As7 Nb3 in Im$\bar{3}$m, no. 229 / r²SCAN / net moment 1.29 μB/formula unit
Al3 Fe1 Ru4 in P4/mmm, no. 123 / mBEEF / net magnetic moment 0.00 μB per formula unit
Cu1 F4 Tl2 in Cmce, no. 64 / r²SCAN (remark: the magnetic order is undecided) / total spin moment 1.00 μB/formula unit
Ta4FeCu3 in Pmmm / r²SCAN (remark: another spin order may be lower) / total spin moment 1.23 μB/formula unit